Simulation summary

UTiO5 (001) (P2221, no. 17) / r2SCAN+rVV10 / surface energy 0.9 J/m2
HfInB (P-3m1, no. 164) / r²SCAN / density 10.32 g/cm³ / cohesive energy 5.56 eV/atom / states at Fermi level 0.47 per eV per atom